Simulation summary

With HSE06+D3(BJ), we obtain for S3 Se1 Ta1 W1 [P3m1] a conventional cell volume (Z = 1) of 108.3 Å³.

With DFT-r2SCAN, we obtain for SrCaN4 [C2] a conventional cell volume of 168.3 Å³, a number of formula units Z of 2 and a volume per atom of 14.03 Å³.

With DFT-PBEsol, we obtain for Al1 Ga4 N5 [I-4] a conventional cell volume of 223.8 Å³, a number of formula units Z of 2 and a volume per atom of 11.19 Å³.

With DFT-PBEsol, we obtain for Ag2 Ni1 Sn1 [P4/nmm] a conventional cell volume (Z = 2) of 129.1 Å³ and a volume per atom of 16.14 Å³.

With DFT-PBEsol, we obtain for Al1 As6 Ga2 In3 [P1] a conventional cell volume of 304.7 Å³ and a number of atoms in the cell of 12.

Calculations on Co1 Cu14 In1 [Amm2] with DFT-r2SCAN yield a conventional cell volume (Z = 2) of 385.0 Å³.

With PET-MAD-S 1.6 (machine-learned potential), we obtain for Al1 Nb2 Sn3 [Fdd2] a conventional cell volume (48 atoms) of 1045 Å³.

Calculations on Cr1 Si1 [P2_12_12_1] with MACE-MPA-0 (machine-learned potential) yield a conventional cell volume (Z = 4) of 100.3 Å³.

With r2SCAN+U, we obtain for Ba2ZrMoO6 [I4/mmm] a conventional cell volume (20 atoms) of 284.8 Å³.

Calculations on Bi2 In1 Te3 [I4/mmm] with r2SCAN+rVV10 yield a conventional cell volume of 387.2 Å³ and a number of atoms in the cell of 12.

With DFT-r2SCAN, we obtain for As2 Ni4 Y1 [P4_2/mnm] a conventional cell volume of 194.2 Å³ and a number of formula units Z of 2.

Calculations on 1T-HfSe2 [P-3m1] with optB88-vdW yield a conventional cell volume of 76.90 Å³ and a number of formula units Z of 1.

Calculations on Ta2NbWS8 [P-1] with PET-MAD-S 1.6 (machine-learned potential) yield a conventional cell volume (Z = 1) of 227.6 Å³.

With AM05, we obtain for In1 Li2 Ru1 [F-43m] a conventional cell volume (16 atoms) of 240.6 Å³ and a volume per atom of 15.04 Å³.

Calculations on As1 In1 Ir1 [F-43m] with DFT-r2SCAN yield a conventional cell volume of 236.0 Å³ and a number of formula units Z of 4.

With r2SCAN+U, we obtain for Ba4 Fe1 O5 [Cmcm] a conventional cell volume (40 atoms) of 788.0 Å³ and a volume per atom of 19.70 Å³.